{"compound": "LaPt₂ZnAg", "space_group": "#22", "method": "r2SCAN", "unit cell volume (Z = 4) [Å³]": 402.6}
{"compound": "TlSb₄F₁₃", "space_group": "#82", "method": "r2SCAN", "unit-cell volume [Å³]": 599.8, "number of formula units Z": 2, "volume per atom [Å³]": 16.66}
{"compound": "Y₃AsSe₂", "space_group": "#164", "method": "r2SCAN", "unit-cell volume (6 atoms) [Å³]": 145.1, "volume per atom [Å³]": 24.19}
{"compound": "Cd₂SnSiAs₄", "space_group": "#121", "method": "r2SCAN+SOC", "cell volume (16 atoms) [Å³]": 416.9}
{"compound": "ScTlTe₂O₈", "space_group": "#164", "method": "PBEsol", "cell volume (Z = 1) [Å³]": 217.0, "volume per atom [Å³]": 18.08}
{"compound": "SrFeCr2O8", "space_group": "P-3m1", "method": "r2SCAN", "volume of the conventional unit cell [Å³]": 170.9, "number of formula units Z": 1}
{"compound": "Au₆LiAg", "space_group": "#65", "method": "PBEsol", "remark": "doubtful: it relaxed to a cell whose proportions differ from the given one's by over 8%", "unit cell volume [Å³]": 263.7, "number of formula units Z": 2, "volume per atom [Å³]": 16.48}
{"compound": "Cs₂LaNpO₆", "space_group": "#225", "method": "r2SCAN", "volume of the conventional unit cell [Å³]": 720.4, "number of formula units Z": 4}
{"compound": "Cs3K4Pb8", "space_group": "R-3m", "method": "r2SCAN", "cell volume V (hexagonal axes) [Å³]": 2041, "number of atoms in the cell": 45, "volume per atom [Å³]": 45.36}
{"compound": "FeTi₂S₂Se₂", "space_group": "#12", "method": "PBEsol", "unit cell volume (14 atoms) [Å³]": 219.2}
{"compound": "ScZr₂Cu₄Si₄", "space_group": "#71", "method": "r2SCAN", "unit cell volume (Z = 2) [Å³]": 328.2}
{"compound": "Cs₄CaSb₂", "space_group": "#166", "method": "PBE", "unit cell volume (hexagonal axes) [Å³]": 1326, "number of formula units Z": 3}
{"compound": "Sb₂Te₃", "space_group": "#62", "method": "PBE+D3(BJ)", "volume of the unit cell [Å³]": 632.9, "number of atoms in the cell": 20, "volume per atom [Å³]": 31.65}
{"compound": "Zr₂Si₄C₃Ge₃", "space_group": "#156", "method": "PBEsol", "cell volume (Z = 1) [Å³]": 209.2, "volume per atom [Å³]": 17.43}
{"compound": "Mn2Al2O7", "space_group": "P-1", "method": "r2SCAN", "cell volume V (22 atoms) [Å³]": 197.8}
{"compound": "B19 TiAu", "method": "LDA", "unit-cell volume [Å³]": 63.17, "number of formula units Z": 2}
{"compound": "TiTaRu2Al4", "space_group": "P4mm", "method": "r2SCAN-L", "volume of the conventional unit cell (Z = 1) [Å³]": 124.8}
{"compound": "KLiUSe₃", "space_group": "#11", "method": "r2SCAN+rVV10", "cell volume V (Z = 2) [Å³]": 338.4}
{"compound": "Cd₃N₂", "space_group": "#167", "method": "SevenNet-0 (machine-learned potential)", "cell volume V (hexagonal axes, 30 atoms) [Å³]": 487.6}
{"compound": "Ga₅Al₃TiO₁₄", "space_group": "#1", "method": "PBEsol", "unit-cell volume (Z = 1) [Å³]": 217.1}
{"compound": "InAuSb₂", "space_group": "#160", "method": "PBE", "unit cell volume (hexagonal axes, 12 atoms) [Å³]": 396.4, "volume per atom [Å³]": 33.03}
{"compound": "SiSn", "space_group": "#164", "method": "PW91", "unit cell volume [Å³]": 112.2, "number of formula units Z": 2, "volume per atom [Å³]": 28.06}
{"compound": "CsAgCdTe₂", "space_group": "#119", "method": "HSE06", "cell volume V [Å³]": 347.3, "number of formula units Z": 2}
{"compound": "AlV", "space_group": "#187", "method": "LDA", "unit cell volume [Å³]": 27.30, "number of atoms in the cell": 2}
{"compound": "BaMg₂PdZn", "space_group": "#123", "method": "r2SCAN", "volume of the unit cell (Z = 1) [Å³]": 129.7}
{"compound": "VPbO₂", "space_group": "#166", "method": "LDA+U", "unit cell volume (hexagonal axes) [Å³]": 168.4, "number of formula units Z": 3}
{"compound": "Ni₂OSBr₂", "space_group": "#25", "method": "rev-vdW-DF2", "unit cell volume [Å³]": 111.0, "number of formula units Z": 1}
{"compound": "Ba₂Cu₃Se₂O₂", "space_group": "#139", "method": "MACE-MPA-0 (machine-learned potential)", "cell volume V [Å³]": 340.3, "number of atoms in the cell": 18}
{"compound": "FeGa₃", "space_group": "#136", "method": "vdW-DF2", "unit cell volume [Å³]": 285.9, "number of atoms in the cell": 16}
{"compound": "GaNbO₄", "space_group": "#216", "method": "N12", "unit cell volume [Å³]": 588.7, "number of formula units Z": 4}
{"compound": "Mg7Au2In", "space_group": "I4/mmm", "method": "r2SCAN+rVV10", "unit cell volume (Z = 2) [Å³]": 430.4, "volume per atom [Å³]": 21.52}
{"compound": "omega-Nb", "method": "rMS-RPBEl", "unit-cell volume (3 atoms) [Å³]": 54.63}